First-principles data

Sn2Pd (I41/acd, tetragonal) was studied in LDA, where its volume of the conventional unit cell (Z = 16) equals 999.4 Å³.
Within LAK, Cd3Mg (R-3m) is found to have a volume of the conventional unit cell (hexagonal axes) of 282.9 Å³, a number of formula units Z of 3 and a volume per atom of 23.58 Å³.
Within r²SCAN, LiGdHfO4 (Pbcm) is found to have a volume of the conventional unit cell of 365.4 Å³, a number of atoms in the cell of 28 and a volume per atom of 13.05 Å³.
Within r²SCAN, VNbO4F2 (P21, monoclinic) is found to have a volume of the conventional unit cell (16 atoms) of 222.1 Å³.
Within HISS, TiCu2N2 (P-3m1, trigonal) is found to have a volume of the conventional unit cell of 50.41 Å³, a number of atoms in the cell of 5 and a volume per atom of 10.08 Å³.
ThOsI (P-3m1) was studied in r2SCAN+rVV10, where its volume of the conventional unit cell equals 186.4 Å³, its number of formula units Z equals 2 and its volume per atom equals 31.07 Å³.
Within HSE, Sn2LiLu (P4/nmm, tetragonal) is found to have a volume of the conventional unit cell (8 atoms) of 182.6 Å³.
VP4 (C2/c, monoclinic) was studied in PET-OMat-S (machine-learned potential), where its volume of the conventional unit cell (20 atoms) equals 315.6 Å³.